DFT results

We ran r2SCAN on Ca2Ni4AsP3 (P-4m2) and found that its average atomic basin volume of calcium from Bader analysis is 12.2 Å³, its average atomic basin volume of nickel from Bader analysis is 12.7 Å³, its average atomic basin volume of arsenic from Bader analysis is 17.3 Å³ and its average atomic basin volume of phosphorus from Bader analysis is 18.3 Å³. When CoRh6Pt (P4/mmm) is calculated with r2SCAN, the average atomic basin volume of cobalt from Bader analysis is 10.2 Å³, the average atomic basin volume of rhodium from Bader analysis is 13.9 Å³ and the average atomic basin volume of platinum from Bader analysis is 15.7 Å³. We ran r2SCAN on Cu3Ag (R-3m) and found that its average atomic basin volume of copper from Bader analysis is 12.4 Å³ and its average atomic basin volume of silver from Bader analysis is 15.2 Å³. When cesium magnesium iodide (P6_3/mmc) is calculated with r2SCAN+rVV10, the average atomic basin volume of cesium from Bader analysis is 41.4 Å³, the average atomic basin volume of magnesium from Bader analysis is 6.4 Å³ and the average atomic basin volume of iodine from Bader analysis is 50.8 Å³. We ran r2SCAN on LaPd5Au2 (I4/mmm) and found that its average atomic basin volume of lanthanum from Bader analysis is 17.9 Å³, its average atomic basin volume of palladium from Bader analysis is 17.1 Å³ and its average atomic basin volume of gold from Bader analysis is 17.9 Å³. When silica (R-3) is calculated with r2SCAN, the average atomic basin volume of silicon from Bader analysis is 2.7 Å³ and the average atomic basin volume of oxygen from Bader analysis is 18.5 Å³. When TiCrCu4Al2 (P4/mmm) is calculated with r2SCAN, the average atomic basin volume of titanium from Bader analysis is 10.0 Å³, the average atomic basin volume of chromium from Bader analysis is 11.8 Å³, the average atomic basin volume of copper from Bader analysis is 16.6 Å³ and the average atomic basin volume of aluminum from Bader analysis is 9.0 Å³. We ran r2SCAN on MgPd2Ag6 (C2/m) and found that its average atomic basin volume of magnesium from Bader analysis is 5.8 Å³, its average atomic basin volume of palladium from Bader analysis is 19.3 Å³ and its average atomic basin volume of silver from Bader analysis is 17.6 Å³.